First-principles data

[GGA-PBE] Fe5CoB6 (iron cobalt boride) (space group Amm2, No. 38): unit cell volume = 191.0 Å³, number of formula units Z = 2
[PET-OMat-S (machine-learned potential)] Li2Co3Ni3C2 (lithium cobalt nickel carbide) (space group P-4m2, No. 115): unit cell volume (Z = 1) = 103.3 Å³, volume per atom = 10.33 Å³